First-principles data

DFT (r2SCAN) predicts that MnNi2Pt (#123) has a volume dependence of the magnetic moment, ∂ln m/∂ln V of 0.54 and a K of 195 GPa.
DFT (r2SCAN) predicts that Cs3BaPb2Po(CO3)2F3 (#156) has a formation energy per atom of -2.09 eV atom⁻¹.
r²SCAN with spin–orbit coupling predicts that n-type carriers in CaGaSbO5 (#15) has a thermopower at 900 K for a doping level of 1e+18 cm⁻³ of -506 uV/K, a thermopower at 900 K for a doping level of 1e+19 cm⁻³ of -311 uV/K and a thermopower at 900 K for a doping level of 1e+20 cm⁻³ of -135 uV/K.
r²SCAN+rVV10 gives RbAlBr6 (P1) a ρ of 3.56 g/cc, an energy above the convex hull of competing phases of 26 meV atom⁻¹ and an atomization energy per atom of 2.85 eV atom⁻¹.
hybrid DFT (HSE06) predicts that Eu2AsCl (#166) has a computed lowest direct bandgap of 0.93 eV.
HSE06 with spin–orbit coupling predicts that holes in Ba2BiTaO6 (R-3) has a thermopower at 900 K for a doping level of 1e+18 cm⁻³ of 654 uV/K, a thermopower at 900 K for a doping level of 1e+19 cm⁻³ of 456 uV/K, a thermopower at 900 K for a doping level of 1e+20 cm⁻³ of 265 uV/K and a thermopower at 900 K for a doping level of 1e+21 cm⁻³ of 110 uV/K.
DFT (r2SCAN) gives TaVC (#156) a density of states at the Fermi level with spin-orbit coupling of 0.28 per eV per atom and a binding energy per atom relative to free atoms (SOC included) of 7.17 eV atom⁻¹.
HSE06 with spin–orbit coupling gives n-type carriers in Ba3P2S8 (#164) a maximum S²σ/τ at 300 K for abs(S) ≥ 100 μV/K of 3.6 ×10¹⁰ W/(m K² s).